Simulation summary

When MgFeRh2 (space group P4/mmm) is calculated with r²SCAN, the resistivity times mean free path along worst axis is 16.5 ×10⁻¹⁶ Ω m² and the spin polarisation of current is 36 %.
We ran r²SCAN on Ag1 Al4 Sr1 (space group Cmcm) and found that its electrons per atom (filled shells, Ag 4d) is 9.7, its band centre from the Fermi level (filled shells, Ag 4d) is -6.29 eV, its electrons per atom (filled shells, Al 3p) is 2.3 and its band centre from the Fermi level (filled shells, Al 3p) is -3.06 eV.
When Ca2 Cl7 Cs1 Rb2 (space group I4/mmm) is calculated with r²SCAN+rVV10, the mean Bader charge (Cs) is 0.88 e, the mean Bader charge (Rb) is 0.88 e, the mean Bader charge (Ca) is 1.58 e and the mean Bader charge (Cl) is -0.83 e.
We ran HSE06 with spin–orbit coupling on electrons in Ba1 S2 Te1 (space group Imm2) and found that its highest power factor over relaxation time (with a coefficient of at least 100 microvolt per K, 300 K) is 6.8 ×10¹⁰ W/(m K² s).
When Cr1 Se4 V1 (space group P2/m) is calculated with r²SCAN+rVV10, the states at the Fermi level is 0.49 per eV per atom.
We ran r²SCAN on S8 Sb1 V4 (space group F-43m) and found that its site moments (V) is 1.69 μB.
We ran r²SCAN on I3 Li2 Tl1 (space group P-4m2) (under 4 GPa pressure) and found that its lowest optical phonon at the zone centre (negative if imaginary) is 24.30 cm⁻¹, its mean electronic relative permittivity is 4.442, its long-wavelength refractive index (mean over directions) is 2.108 and its birefringence (extraordinary less ordinary index) is -0.083.
We ran r²SCAN on Mg5Ga4Sn (space group P4/mmm) and found that its calculated band gap with spin-orbit coupling is 0.00 eV.